Sn3GeSi2 [C2221]
functional: SCAN
unit cell volume (Z = 4): 665.4 Å³

Y5Zn [P4/mmm]
functional: HISS
cell volume V (6 atoms): 185.9 Å³

Pb4S2SeTe [I-4m2]
functional: PET-OMAD-S (machine-learned potential)
unit cell volume: 456.7 Å³
number of formula units Z: 2
volume per atom: 28.54 Å³

LuTaO4 [P2/c]
functional: HSE06
unit cell volume (Z = 2): 148.4 Å³

Cu3Hf2Ni3 [R32]
functional: MACE-MPA-0 (machine-learned potential)
volume of the conventional unit cell (hexagonal axes): 332.1 Å³
number of atoms in the cell: 24

AgTi [Pmma]
functional: r²SCAN
cell volume V: 68.62 Å³
number of formula units Z: 2

Si3Ge2Sn [P3m1]
functional: SevenNet-l3i5 (machine-learned potential)
cell volume (Z = 1): 142.2 Å³

Mg2Pt4Si3 [Cmce]
functional: r²SCAN
unit cell volume (36 atoms): 561.6 Å³

ordered Hf0.5Zr0.375Ti0.125 [Pmn21]
functional: SevenNet-l3i5 (machine-learned potential)
conventional cell volume (16 atoms): 355.7 Å³

MgO5Zn4 [R3m]
functional: SevenNet-0 (machine-learned potential)
cell volume (hexagonal axes): 371.7 Å³
number of formula units Z: 3

LaPRh [I41md]
functional: PBEsol
unit cell volume (Z = 4): 239.0 Å³

LaSe5Y4 [C2/m]
functional: r²SCAN
unit cell volume (Z = 2): 495.6 Å³

CrS2 [C2/m]
functional: r2SCAN+rVV10
unit cell volume (12 atoms): 211.7 Å³

RbK2P [Fm-3m]
functional: AFQMC
unit cell volume: 502.0 Å³
number of atoms in the cell: 16
volume per atom: 31.38 Å³

InAlSb2 [P-4m2]
functional: PET-MAD-S 1.6 (machine-learned potential)
volume of the unit cell (4 atoms): 128.5 Å³

MnGeO3 [R32]
functional: r²SCAN
remark: not the ground state
cell volume V (hexagonal axes): 309.8 Å³
number of formula units Z: 6